| formula | space group | method | V/N [Å³/atom] |
|---|---|---|---|
| ordered Rb₀.₅Na₀.₅GaAs | P6̄m2, no. 187 | r²SCAN | 24.4 |
| Li₂MnInO₄ | P4/mmm, no. 123 | r²SCAN | 9.5 |